## tungstenite (tungsten disulphide) (space group P63/mmc), p-type carriers
HSE06 + spin-orbit coupling results
maximum S²σ/τ at 900 K: 27 ×10¹⁰ W/(m K² s)

## TaBO4(100)/tetragonal BaTiO3(110) interface
r2SCAN+rVV10 results
work of separation: 2.10 J/m²
shortest interfacial contact distance: 2.02 Å
interface dipole: 2.31 eV

## CuNbF6 (space group R-3)
r2SCAN meta-GGA results
energy above the convex hull: 24 meV atom⁻¹
cohesive energy of the solid: 4.77 eV per atom
mass density: 4.10 g/cm3

## VNi3(101)/CuSbS2(001) interface
r2SCAN+rVV10 results
shortest interfacial contact distance: 2.13 Å
interface dipole: -1.05 eV

## LiCr2PaO8 (space group I-4m2)
r2SCAN meta-GGA results
energy above the convex hull: 85 meV atom⁻¹
cohesive energy of the solid: 5.64 eV per atom
mass density: 5.11 g/cm3
formation energy E_f calculated with spin–orbit coupling (SOC): -2.509 eV per atom

## Ag2BaSrSb2 (space group P-4m2)
r2SCAN meta-GGA results
remark: doubtful
average high-frequency dielectric constant: 9.986
isotropically averaged refractive index n(λ → ∞): 3.160

## AuZnAl4 (space group P4/mmm)
r2SCAN meta-GGA results
K_0: 99 GPa

## NaAgSnBr6 (space group P312)
r2SCAN+rVV10 results
energy above the convex hull: 37 meV atom⁻¹
cohesive energy of the solid: 2.74 eV per atom
mass density: 4.51 g/cm3
formation energy E_f calculated with spin–orbit coupling (SOC): -0.883 eV per atom

## Sr3Cu2Si3 (space group Cmcm)
r2SCAN meta-GGA results
reflectivity for light of wavelength 450 nm: 37 %
reflectivity for light of wavelength 550 nm: 46 %
reflectivity for light of wavelength 633 nm: 45 %
reflectivity for light of wavelength 650 nm: 45 %

## CuC4N2H4Cl2 (space group C2/m)
HSE06 hybrid DFT results
calculated band gap: 3.17 eV

## MnPd(110)/HgCdTe2(100) [zincblende (110)] interface
r2SCAN+rVV10 results
shortest interfacial contact distance: 2.66 Å
interface dipole: -0.23 eV

## MnCrSbF6 (space group C2/c)
r2SCAN+U results
C44: 30.7 GPa
C55: 12.5 GPa
C66: 6.8 GPa
C15: 3.2 GPa
C25: 8.9 GPa
C35: 10.9 GPa

## C16H12Ag2N8 (space group P-1)
r2SCAN+rVV10 results
V_zz(Ag): 13.1 ×10²¹ V/m²
Ag quadrupolar asymmetry parameter η_Q: 0.40

## alpha-BiB3O6 (space group C2)
a calculation of effective masses (r2SCAN on HSE06's structure, without spin-orbit coupling) results
conduction-band density of states effective mass: 0.98 mₑ
density of states effective mass of holes m_dh: 4.17 mₑ
avg. m_h*: 2.10 mₑ
smallest vertical gap to the next band up among states near the conduction band edge: 1.55 eV
lightest principal electron mass: 0.71 mₑ
m*_e along the heaviest axis: 1.36 mₑ

## Ba2TaO3N (space group Immm)
r2SCAN meta-GGA results
shear modulus G: 64.0 GPa
Young's modulus E: 164 GPa
Poisson's ratio ν: 0.28
mass density: 7.57 g/cm3
bulk modulus of elasticity: 121 GPa
universal elastic anisotropy (A_U): 0.89

## NbMoSSe3 (space group P3m1)
rVV10 results
lowest Γ-point phonon frequency excluding acoustic modes (imaginary reported as negative): 21.31 cm⁻¹

## o-hafnium dioxide (space group Pca21), Ti–vacancy defect pair (TiHf–VHf)
r2SCAN meta-GGA results
remark: Ti_Hf–v_Hf(+2) can rearrange into a lower defect; the host may rearrange around Ti_Hf–v_Hf(+2); the host may rearrange around Ti_Hf–v_Hf(0); Ti_Hf–v_Hf can rearrange into a lower defect
(0/2+) thermodynamic transition level above the valence band edge: -0.22 eV

## NaCuMnCl5 (space group C2/c)
r2SCAN+U+rVV10 results
number of electrons in occupied 3d states per Cu atom: 9.4
VBM-referenced center of mass of the occupied Cu 3d partial DOS: -2.02 eV
number of electrons in occupied 3d states per Mn atom: 5.2
VBM-referenced center of mass of the occupied Mn 3d partial DOS: -2.99 eV
number of electrons in occupied 3p states per Cl atom: 5.6
VBM-referenced center of mass of the occupied Cl 3p partial DOS: -2.24 eV

## LaRhAl (space group Pnma)
r2SCAN meta-GGA results
C11: 120 GPa
C12: 81.5 GPa
C13: 60.3 GPa
C22: 125 GPa
C23: 88.5 GPa
C33: 120 GPa

## MoNi5Cu2 (space group I4/mmm)
r2SCAN meta-GGA results
K_0: 216 GPa

## Nb8Mn12Be3Al(110) slab (space group P2/m)
r2SCAN meta-GGA results
surface energy σ: 2.41 J/m²

## Mg2HfZr7Zn2 (space group I4mm), +3% uniaxial strain along [001]
GGA-PBEsol results
lowest Γ-point phonon frequency excluding acoustic modes (imaginary reported as negative): 67.29 cm⁻¹

## YPtAs (space group P63/mmc)
rev-vdW-DF2 results
mass density: 9.90 g/cm3
ΔE vs. competing phases: -12 meV atom⁻¹
Fermi-level density of states: 0.22 per eV per atom

## Pd4Cu2Au3 (space group C2/m)
r2SCAN meta-GGA results
palladium 4d density of states at the Fermi energy per eV per palladium atom: 0.54
copper 3d density of states at the Fermi energy per eV per copper atom: 0.10
gold 5d density of states at the Fermi energy per eV per gold atom: 0.095